| Compound | Symmetry | System | Functional | CRTA Seebeck coefficient α at a p-type carrier density of 10²⁰ cm⁻³ and 600 K [μV K⁻¹] | Conductivity effective mass at a hole concentration of 10²⁰ cm⁻³ and 600 K [m0] | p-type Fermi surface complexity factor Nv*K* at 10²⁰ cm⁻³ and 600 K | p-type power factor maximised over carrier concentration at 600 K for a 10 fs scattering time [μW/(cm K²)] | Doping-optimized p-type power factor along the most favorable axis at 600 K for a 10 fs scattering time [μW/(cm K²)] | p-type power factor anisotropy at 600 K (best-axis peak over worst-axis value at the same doping) |
|---|---|---|---|---|---|---|---|---|---|
| Li4SrP2 | P63/mmc | temperature: 600, bands: hse06, doping: 20 | Boltzmann transport at a constant relaxation time (r²SCAN's bands fitted to HSE06's, with spin-orbit coupling) | 263 | 1.02 | 2.3 | 36.6 | 43.3 | 1.2 |